Computed values

With r2SCAN, we obtain for Y₄InSi₃ (Pmm2) a unit-cell volume (Z = 1) of 186.9 Å³.
Calculations on Sr3BPO3 (P63/mmc) with PBEsol yield a unit-cell volume of 298.1 Å³, a number of formula units Z of 2 and a volume per atom of 18.63 Å³.
With PET-OMAD-S (machine-learned potential), we obtain for Cu3AgCl4 (P-43m) a unit-cell volume (Z = 1) of 160.4 Å³ and a volume per atom of 20.05 Å³.
Calculations on Al₅GaSb₂As₄ (P3m1) with PBEsol (remark: doubtful) yield a unit-cell volume of 299.4 Å³ and a number of atoms in the cell of 12.
Calculations on YAgSe₂ (P-42₁m) with PBEsol yield a unit-cell volume (8 atoms) of 187.8 Å³ and a volume per atom of 23.47 Å³.
With PBE, we obtain for Heusler Rh2MnSn (Fm-3m) a unit-cell volume (16 atoms) of 248.3 Å³.
Calculations on Sb2S3 (R-3m) with LDA yield a unit-cell volume (hexagonal axes) of 339.6 Å³ and a number of formula units Z of 3.
Calculations on Ra₅Sb₄Te₃ (R-3m) with r²SCAN+rVV10 yield a unit-cell volume (hexagonal axes, Z = 3) of 1535 Å³.